Simulation summary

Task: estimate the r2SCAN result for KZn2(BO3)Cl2 (space group R32).
Answer: mean atoms-in-molecules (AIM) charge on K 0.88 e, mean atoms-in-molecules (AIM) charge on Zn 1.32 e, mean atoms-in-molecules (AIM) charge on B 2.42 e, mean atoms-in-molecules (AIM) charge on O -1.49 e and mean atoms-in-molecules (AIM) charge on Cl -0.73 e

Q: What does r2SCAN give for RbY(NH2)4 (space group C2/c)?
A: The mean atoms-in-molecules (AIM) charge on Rb is 0.84 e, the mean atoms-in-molecules (AIM) charge on Y is 2.22 e, the mean atoms-in-molecules (AIM) charge on N is -1.39 e and the mean atoms-in-molecules (AIM) charge on H is 0.31 e.